Compound  Symmetry  Functional  E_form [eV per atom]  measured
orthorhombic B1 W4 Y1  Pmmn, no. 59  r²SCAN  -0.13  -
orthorhombic Sc₂O₃ (scandia)  Pbcn, no. 60  HSE06  -3.68  Sc2O3 (Ia-3): formation enthalpy = -455.4 kcal/mol, or -3.95 eV/atom (298 K)